Computed values

According to r²SCAN, Ba2Ta2TeO10 [Pbca] (remark: without LO-TO splitting) has an ω_max(Γ) of 873 cm⁻¹.
According to r²SCAN+rVV10, Na7Mg8CdOF23 [P1] has a hole polaron level depth (ε_pol − E_VBM) of 3.24 eV and a hole self-trapping energy of 1.59 eV.
At the r²SCAN+rVV10 level, HfSbSe4 [C2/m] shows a width of the hyperbolic frequency range of 0.29 eV and an interband ε2 averaged over 800–2500 nm of 2.6.
At the r²SCAN level, RbY(SO4)2 [P2/c] shows a calculated smallest direct band-gap energy Eg,dir of 6.55 eV.
At the r²SCAN level, Y2MnPt4Ga3 [P-4m2] shows a plasma frequency ωp of 2.33 eV, an rms band velocity at the Fermi level of 2.69 ×10⁵ m/s, a product of resistivity and mean free path of 28.0 ×10⁻¹⁶ Ω m², an ωp,min of 1.94 eV, a maximum Drude plasma frequency of 2.51 eV and a product of resistivity and electron mean free path along the most favourable axis of 25.4 ×10⁻¹⁶ Ω m².
According to GGA-PBEsol, Hf2NbGe2 [P4/mbm] has an average volume per atom of 17.6 Å3/atom.
According to r²SCAN+rVV10, In4I3Br [P2/c] has an occupied Br 4p band centre relative to the VBM of -3.28 eV.
At the r²SCAN level, MoCoRh2 [Cmcm] shows a logarithmic derivative of the magnetic moment with respect to volume of 1.54 and a K of 258 GPa.
According to r²SCAN, Y4CuC2S [P-6m2] has an avg. Bader vol. (Y) of 15.0 Å^3, an avg. Bader vol. (Cu) of 27.1 Å^3, an avg. Bader vol. (C) of 20.8 Å^3 and an avg. Bader vol. (S) of 26.8 Å^3.
At the r²SCAN-L level, rutile SnO2 [P42/mnm] (-2.4% biaxial strain in the (100) plane) shows a strain-induced change in total energy of 11.69 meV/atom and an average in-plane stress (tensile positive) of -6.310 GPa.
At the r²SCAN+U level, SrMn4O8 [C2/m] shows a magnetic moment of 1.08 μ_B/atom.
At the PET-OMat-S (machine-learned potential) level, the (010) surface plane of HgSbTeI [Cm] (4.2 Å thin film) shows a γ_surf of 0.12 J m⁻².
At the r²SCAN with HSE06 band edges level, a silicon dopant on an antimony site in Bi2CuSbO6 [P21/c] (remark: further charges may be stable) shows a (0/-) CTL above the VBM of 0.68 eV and a (0/-) CTL below the CBM of 2.19 eV.
According to HSE06 + SOC, holes in Au3NbTe4 [P-43m] has a thermopower at 300 K for a doping level of 1e+18 cm⁻³ of 407 uV/K, a thermopower at 300 K for a doping level of 1e+19 cm⁻³ of 216 uV/K, a thermopower at 300 K for a doping level of 1e+20 cm⁻³ of 77 uV/K and a thermopower at 300 K for a doping level of 1e+21 cm⁻³ of 42 uV/K.
According to r²SCAN, the (21-31) surface of YNi5 [P6/mmm] has a work function of 4.09 eV.
At the r²SCAN level, MgCu [P63/mmc] shows an average volume per atom of 15.4 Å3/atom.
At the r²SCAN+U+rVV10 level, TiOSCl6 [P-1] shows a distance to the convex hull of 0.0 meV/atom and a crystallographic density Dx of 2.35 g/cm3.
According to r²SCAN+rVV10, ZrSnSi2Se6 [Pc] has an average volume per atom of 24.5 Å3/atom.
According to r²SCAN+rVV10, a hexagonal NbN(10-10)/monoclinic HfSe3(001) junction (remark: this method failed a lab check: work of separation) has a work of interfacial separation of 0.38 J m⁻².
According to r²SCAN+rVV10, Au2HfTe3 [C2/m] has a compression modulus of 50 GPa.
At the r²SCAN level, Ru3Ir [Pmm2] shows a density of states at the Fermi energy including spin-orbit interaction of 0.79 per eV per atom and a cohesive energy per atom with spin-orbit coupling (SOC) of 6.22 eV per atom.
At the MACE-MPA-0 (machine-learned potential) level, Cs2Ba2PAs [P4mm] shows a GH of 6.71 GPa, a Young's modulus E in the Hill approximation of 17.11 GPa, a C11 of 23.75 GPa, a C12 of 2.12 GPa, a C13 of 8.33 GPa and a C33 of 32.72 GPa.
At the r²SCAN+rVV10 with HSE06 band edges level, a monoclinic Gd3BiO3(100)/β-SiB3(110) heterostructure (remark: 4f levels left out) shows a valence-band offset (Gd3BiO3 minus SiB3) of 1.54 eV and a conduction-band offset (Gd3BiO3 minus SiB3) of -0.03 eV.
At the r²SCAN level, Ca3Zn2Ga [P-3m1] (remark: metallic, and in good metals electrons carry most of the heat) shows a bulk-to-shear modulus ratio of 1.48, a longitudinal sound velocity of 4.50 km s⁻¹, a vt of 2.68 km s⁻¹, an average sound velocity of 2.97 km s⁻¹, a Debye temperature (ΘD) of 305 K and a theoretical minimum κL of 0.65 W m-1 K-1.